Calculated properties

We ran AM05 on VCr2InB4 [Pmmm] and found that its density of electronic states g(E) within roughly 0.2 eV on either side of the Fermi level is 0.520 states/eV per atom.

When BiScSe3 [R3m] is calculated with r2SCAN+rVV10 shifted to the HSE06 gap, the refractive index at 589 nm (E ⊥ c) is 4.31 and the refractive index along the c axis at 589 nm is 3.93.

We ran hybrid DFT (HSE06) on Y4N2STe2 [C2/m] and found that its calculated largest eigenvalue gap in the neighborhood of the Fermi level is 1.572 eV and its calculated energy of the lowest unoccupied state relative to the highest occupied state is 1.572 eV.

We ran DFT (r2SCAN) on CaZnGeO4 [Cmcm] (at 300 K) and found that its 50% quantile of the κL-weighted phonon frequency distribution is 70 cm⁻¹ and its 90% quantile of the κL-weighted phonon frequency distribution is 190 cm⁻¹.

We ran DFT (r2SCAN) on CaNi4B [P6/mmm] and found that its dω/dP of the highest-frequency phonon is 5.7 cm-1/GPa, its mode Grüneisen parameter γ of the highest optical phonon is 1.32, its smallest Gruneisen parameter of phonon modes at 50 cm-1 and above is 0.1 and its bulk modulus B is 149 GPa.

We ran r2SCAN + SOC on electron transport in CsSr2Nb3O10 [P4/mmm] and found that its S (300 K, doping 1e+18 cm⁻³) is -433 μV K⁻¹, its S (300 K, doping 1e+19 cm⁻³) is -235 μV K⁻¹ and its S (300 K, doping 1e+20 cm⁻³) is -58 μV K⁻¹.

We ran SevenNet-l3i5 (machine-learned potential) on Pt7Ag4 [C2/m] and found that its ΔEf is 0.00 eV/atom.

When Mg2SeS [R-3m] (at 300 K) is calculated with DFT (r2SCAN), the third- to second-order force ratio F3/F2 in percent at classical thermal displacements is 19, the percent of heat-carrying phonon scattering due to four-phonon processes is 12 and the percent of lattice heat conduction due to interband phonon tunneling is 4.

When the orthorhombic PbO(100)/hexagonal BaNiO3(10-10) interface is calculated with r2SCAN+rVV10 with HSE06 band edges, the valence band step from BaNiO3 to PbO is 0.56 eV and the conduction band step from BaNiO3 to PbO is 0.27 eV.

When Cl on S's site in K2Ag4S3 [C2/m] (site 4i at 0.35 0 0.46) is calculated with r2SCAN with HSE06 band edges, the (+/0) donor level above the valence band is 0.86 eV and the (+/0) donor level below the conduction band is 0.02 eV.

We ran DFT (r2SCAN) on Fe4Zn [Fmmm] and found that its absorption cross section per unit volume of a small sphere in water from 400 to 700 nm is 18 μm²/μm³ and its absorption cross section per unit volume of a small sphere in water from 700 to 1350 nm is 5.6 μm²/μm³.

When Ti2TaAl [Cmcm] is calculated with DFT (r2SCAN), the calculated Eg^SOC is 0.00 eV.